Q: What does GGA-PBE give for tetragonal Cu₆Sr₂P₅ (I4/mmm)?
A: The magnetic moment per formula unit is 0.00 μB.

Task: estimate the TM result for tetragonal PtMn₂W (P4/mmm) (remark: another spin order may be lower).
Answer: magnetic moment per formula unit 3.81 μB

Q: What does r²SCAN give for monoclinic Cu₂Ni₃Co₂Ru (C2/m) (remark: another spin order may be lower)?
A: The magnetic moment per formula unit is 7.28 μB.

Task: estimate the r²SCAN result for tetragonal Co₄HfGe₂ (P4₂/mnm).
Answer: magnetic moment per formula unit 6.31 μB

Task: estimate the r²SCAN result for tetragonal TiF₄ (I4/mmm).
Answer: magnetic moment per formula unit 0.00 μB

Task: estimate the vdW-DF-cx result for Ti2WCr3 (P4/mmm) (remark: another spin order may be lower).
Answer: magnetic moment per formula unit 1.41 μB

Q: What does r²SCAN give for hexagonal ZnNaN (P6₃/mmc)?
A: The magnetic moment per formula unit is 0.00 μB.

Task: estimate the r2SCAN+U result for monoclinic V₃P₂O₈ (P2₁/c).
Answer: magnetic moment per formula unit 0.00 μB

Task: estimate the r²SCAN result for orthorhombic AuCsSe (Cmcm).
Answer: magnetic moment per formula unit 0.00 μB

Q: What does r²SCAN give for Zn3WN4 (P-43m)?
A: The magnetic moment per formula unit is 0.00 μB.

Task: estimate the LDA result for monoclinic MoSrF₆ (C2/m) (remark: other calculations of this phase find no net moment).
Answer: magnetic moment per formula unit 2.0 μB

Q: What does vdW-DF2 give for rhombohedral TiF₃?
A: The magnetic moment per formula unit is 1.0 μB.

Q: What does GGA-PBEsol give for K3NaCuCl6 (R-3m) (remark: another spin order may be lower)?
A: The magnetic moment per formula unit is 1.00 μB.

Task: estimate the r2SCAN+U result for triclinic Fe₃Ca₂Sr₃O₁₂ (P1).
Answer: magnetic moment per formula unit 12.0 μB

Q: What does r²SCAN give for Ba3Lu2O6 (I4/mmm)?
A: The magnetic moment per formula unit is 0.00 μB.

Task: estimate the GGA-PBEsol result for monoclinic Mn₃LiNaTe₄ (Cm) (remark: another spin order may be lower).
Answer: magnetic moment per formula unit 14.48 μB